Simulation summary

1. CaYV2O6 (space group Pc, No. 7): r2SCAN+U unit cell volume 220.2 Å³, number of atoms in the cell 20
2. ScNbO4 (space group Pnc2, No. 30): DFT (r2SCAN) unit cell volume (Z = 2) 140.2 Å³
3. MgZnSnO4 (space group P4122): DFT (r2SCAN) unit cell volume 320.6 Å³, number of formula units Z 4
4. β-HfMo2O8 (space group C2/c, No. 15): SevenNet-0 (machine-learned potential) unit cell volume 591.3 Å³, number of atoms in the cell 44, volume per atom 13.44 Å³
5. SnO2 (space group Fd-3m, No. 227): rigid-ion Morse (force field) unit cell volume 695.5 Å³, number of formula units Z 8, volume per atom 28.98 Å³
6. IrO2 (space group P42/mnm, No. 136): DFT-PBEsol unit cell volume (Z = 2) 63.65 Å³
7. Y2Co2RhSi (space group C2/m, No. 12): DFT-PBEsol unit cell volume (12 atoms) 185.5 Å³, volume per atom 15.45 Å³
8. MgLu2O4 (space group I4/mmm, No. 139): MACE-MPA-0 (machine-learned potential) unit cell volume (14 atoms) 161.6 Å³, volume per atom 11.54 Å³
9. AgPbI3 (space group C2/m, No. 12): DFT (r2SCAN) unit cell volume (Z = 4) 819.6 Å³
10. GaBAs2 (space group I-42d): DFT (r2SCAN) unit cell volume (16 atoms) 283.5 Å³
11. CdSn3O4 (space group Amm2, No. 38): DFT (LDA) unit cell volume 266.2 Å³, number of atoms in the cell 16, volume per atom 16.64 Å³
12. Ti2O3 (space group R-3m, No. 166): PET-MAD-S 1.6 (machine-learned potential) unit cell volume (hexagonal axes, 15 atoms) 356.4 Å³
13. GdB3O6 (space group Cc): DFT (r2SCAN) unit cell volume 556.4 Å³, number of atoms in the cell 40, volume per atom 13.91 Å³
14. PbCdS2 (space group P3m1, No. 156): DFT-PBEsol unit cell volume 116.3 Å³, number of atoms in the cell 4
15. Tl2MoO4 (space group C2, No. 5): r2SCAN+rVV10 unit cell volume (Z = 4) 521.1 Å³, volume per atom 18.61 Å³
16. Zr2SeTe3 (space group P3m1): PBE+D3(BJ) unit cell volume 164.1 Å³, number of formula units Z 1, volume per atom 27.34 Å³
17. rock salt SnSe (space group Fm-3m, No. 225): DFT (LDA) unit cell volume 203.7 Å³, number of atoms in the cell 8
18. rock-salt SnSb (space group Fm-3m): PET-MAD-S 1.6 (machine-learned potential) unit cell volume 229.6 Å³, number of atoms in the cell 8, volume per atom 28.69 Å³
19. C14 SrMg2: DFT-PBEsol unit cell volume (12 atoms) 365.3 Å³
20. ordered BaIn0.5Ga0.5O2F (space group I4/mmm, No. 139): DFT (r2SCAN) unit cell volume (20 atoms) 281.1 Å³
21. Cu2ZnZrS4 (space group I-42m): DFT-PBEsol unit cell volume 310.5 Å³, number of formula units Z 2, volume per atom 19.40 Å³
22. SrAg2O2 (space group I41/amd): r2SCANh unit cell volume (Z = 4) 332.4 Å³, volume per atom 16.62 Å³
23. LuSc5N6 (space group P-3m1, No. 164): r2SCAN+SOC unit cell volume 140.2 Å³, number of atoms in the cell 12, volume per atom 11.68 Å³
24. La2MoO6 (space group I-42m, No. 121): DFT-PBE unit cell volume (Z = 2) 302.9 Å³